Computed values

Compound & Space group & Functional & Result \\
\hline
ZrCu2Zn & Fm-3m, cubic & DFT-PBEsol & unit cell volume 229.6 Å³; number of formula units Z 4; volume per atom 14.35 Å³ \\
CaSnO3 (calcium metastannate) & I4/mcm, tetragonal & GAM & unit cell volume 262.8 Å³; number of formula units Z 4 \\
Al3NPAs & P3m1, trigonal & DFT (LDA) & unit cell volume (Z = 1) 102.8 Å³; volume per atom 17.13 Å³ \\
Sr2CuO3 (distrontium copper trioxide) & Immm, orthorhombic & DFT-r2SCAN & unit cell volume 173.6 Å³; number of formula units Z 2; volume per atom 14.47 Å³ \\
PtNi2Ge & I-4m2, tetragonal & DFT-PBEsol & unit cell volume (Z = 2) 98.96 Å³ \\
LaNbMnGe2 & I-4m2 & PET-OMat-S (machine-learned potential) & unit cell volume 202.1 Å³; number of formula units Z 2; volume per atom 20.21 Å³ \\
Ba3Cd2O3S2 & R3m, rhombohedral & r2SCAN+rVV10 & unit cell volume (hexagonal axes, Z = 3) 693.0 Å³ \\
NaBaAgSnTe2S2 & C2, monoclinic & DFT-r2SCAN & unit cell volume 481.6 Å³; number of atoms in the cell 16 \\
Ni5Cu4 & I4/mmm, tetragonal & MACE-MPA-0 (machine-learned potential) & unit cell volume (Z = 2) 204.5 Å³ \\
Tl2AlH5 & P4/mmm, tetragonal & DFT-PBEsol & unit cell volume (Z = 1) 118.4 Å³; volume per atom 14.80 Å³ \\
CaCu3Co4O12 & Im-3, cubic & DFT-r2SCAN & unit cell volume (Z = 2) 352.0 Å³ \\
Rb2CdFCl3 & Immm, orthorhombic & DFT-r2SCAN & unit cell volume 386.5 Å³; number of atoms in the cell 14; volume per atom 27.60 Å³ \\
Ca2BiSbO6 & P2_1/c, monoclinic & DFT-r2SCAN & unit cell volume (20 atoms) 272.8 Å³ \\
Mg2SnO4 & Cmmm & DFT-HSE06 & unit cell volume (Z = 2) 162.5 Å³ \\
WFe4 & Fmmm, orthorhombic & PET-OMat-S (machine-learned potential) & unit cell volume (20 atoms) 247.6 Å³ \\
Y3InO6 & R3 & HSEsol & unit cell volume (hexagonal axes) 411.1 Å³; number of formula units Z 3 \\
LaPb2 & P6/mmm, hexagonal & DFT-PBEsol & unit cell volume 91.71 Å³; number of atoms in the cell 3 \\
Cs2S8O25 & P-1 & r2SCAN+rVV10 & unit cell volume (70 atoms) 1096 Å³ \\
Pd5Au2 & C2/m, monoclinic & DFT-r2SCAN & unit cell volume (Z = 2) 219.5 Å³ \\
InGa2AlP4 & I-4, tetragonal & DFT-PBEsol & unit cell volume 342.3 Å³; number of formula units Z 2 \\
InGaP2 & Fdd2, orthorhombic & DFT-PBEsol & unit cell volume (32 atoms) 721.9 Å³; volume per atom 22.56 Å³ \\
B5N3PAs & Imm2 & DFT-PBEsol & unit cell volume 165.0 Å³; number of atoms in the cell 20; volume per atom 8.248 Å³ \\
BaLaAlO4 & P4/mmm, tetragonal & DFT-r2SCAN & unit cell volume 191.8 Å³; number of atoms in the cell 14; volume per atom 13.70 Å³ \\
Y5GaSe4 & I4/m, tetragonal & DFT-r2SCAN & unit cell volume (20 atoms) 489.0 Å³ \\